Computed values

According to DFT-PBEsol, InGa3N4 (P-4m2) has a cell volume V of 98.49 Å³ and a number of formula units Z of 1.

According to DFT-r2SCAN, PdRu3Ge2Si2 (Pm) has a cell volume V of 114.8 Å³ and a number of formula units Z of 1.